r2SCAN run on NaLi2Tl2Br5 [Cm, no. 8] (remark: doubtful: the cell and its end members may not have kept one structure) finished: formation energy referenced to the C2/m phases of Na3Tl2Br5 and Li3Tl2Br5 = 14.98 meV per atom